Computed values

With r2SCAN, we obtain for YAuGe [#44] a nearest neighbours (Au–Ge) of 2.56 Å, a nearest neighbours (Y–Ge) of 3.06 Å and a nearest neighbours (Y–Au) of 3.08 Å.
With rVV10, we obtain for Ta2W2S7Se [#156] a lowest optical phonon at the zone centre (negative if imaginary) of 13.96 cm⁻¹.
With r2SCAN, we obtain for Ca3N4 [C2/m] a plasma frequency of 0.78 eV, a rms Fermi velocity of 1.30 ×10⁵ m/s, a resistivity times mean free path of 127 ×10⁻¹⁶ Ω m², a lowest plasma frequency of 0.46 eV, a highest plasma frequency of 0.98 eV and a resistivity times mean free path along best axis of 97.1 ×10⁻¹⁶ Ω m².
Calculations on mobile electrons in Sr2CuGaO3S [#129] with HSE06 + spin-orbit coupling yield a Seebeck coefficient at 300 K (doping 1e+18 per cm³) of -346 μV/K, a Seebeck coefficient at 300 K (doping 1e+19 per cm³) of -163 μV/K and a Seebeck coefficient at 300 K (doping 1e+20 per cm³) of -45 μV/K.